Computed values

alpha-zirconium nitride iodide
functional: an optimally tuned hybrid (PBE-based)
tuned share of exact exchange at short range: 42.9 %
spread of the Wannier function that it's tuned on: 2.26 Å²

BiGaO₃ [R3c, No. 161]
functional: an optimally tuned hybrid (PBE-based)
tuned share of exact exchange at short range: 20.8 %
spread of the Wannier function that it's tuned on: 1.24 Å²

α-gallium germanium telluride
functional: an optimally tuned hybrid (PBE-based)
tuned share of exact exchange at short range: 25.6 %
spread of the Wannier function that it's tuned on: 2.44 Å²

Cs₂CaGeCl₆ [Fm3̄m, No. 225]
functional: an optimally tuned hybrid (PBE-based)
tuned share of exact exchange at short range: 43.0 %
spread of the Wannier function that it's tuned on: 1.58 Å²

Tl2ZnCl4 [I-42m]
functional: an optimally tuned hybrid (PBE-based)
tuned share of exact exchange at short range: 40.6 %
spread of the Wannier function that it's tuned on: 2.86 Å²

CuInSi₂As₄ [I4̄, No. 82]
functional: an optimally tuned hybrid (PBE-based)
tuned share of exact exchange at short range: 25.0 %
spread of the Wannier function that it's tuned on: 3.57 Å²

K3Ba3AsP2 [P-62m]
functional: an optimally tuned hybrid (PBE-based)
tuned share of exact exchange at short range: 21.9 %
spread of the Wannier function that it's tuned on: 3.76 Å²

zincblende gallium nitride [F4̄3m, No. 216]
functional: an optimally tuned hybrid (PBE-based)
tuned share of exact exchange at short range: 21.3 %
spread of the Wannier function that it's tuned on: 1.75 Å²

BaCd2P2 [P-3m1]
functional: an optimally tuned hybrid (PBE-based)
tuned share of exact exchange at short range: 18.7 %
spread of the Wannier function that it's tuned on: 4.07 Å²

SrCdSiS4 [I-4]
functional: an optimally tuned hybrid (PBE-based)
tuned share of exact exchange at short range: 32.0 %
spread of the Wannier function that it's tuned on: 2.23 Å²

PSeCl [P2₁/c, No. 14]
functional: an optimally tuned hybrid (PBE-based)
tuned share of exact exchange at short range: 30.5 %
spread of the Wannier function that it's tuned on: 2.35 Å²

BaIBr [Pnma]
functional: an optimally tuned hybrid (PBE-based)
tuned share of exact exchange at short range: 46.5 %
spread of the Wannier function that it's tuned on: 2.62 Å²

Ge2PoO6 [P-31m]
functional: an optimally tuned hybrid (PBE-based)
tuned share of exact exchange at short range: 23.7 %
spread of the Wannier function that it's tuned on: 0.89 Å²

cotunnite-type stannous chloride
functional: an optimally tuned hybrid (PBE-based)
tuned share of exact exchange at short range: 34.5 %
spread of the Wannier function that it's tuned on: 1.88 Å²

Sr₂AlHO₃ [I4mm, No. 107]
functional: an optimally tuned hybrid (PBE-based)
tuned share of exact exchange at short range: 28.2 %
spread of the Wannier function that it's tuned on: 1.26 Å²

Li2SrTa2O7 [I4/mmm]
functional: an optimally tuned hybrid (PBE-based)
tuned share of exact exchange at short range: 24.6 %
spread of the Wannier function that it's tuned on: 1.21 Å²

litharge (lead(II) oxide)
functional: an optimally tuned hybrid (PBE-based)
tuned share of exact exchange at short range: 17.1 %
spread of the Wannier function that it's tuned on: 1.72 Å²

LiYMgSb₂ [P3m1, No. 156]
functional: an optimally tuned hybrid (PBE-based)
tuned share of exact exchange at short range: 27.8 %
spread of the Wannier function that it's tuned on: 4.16 Å²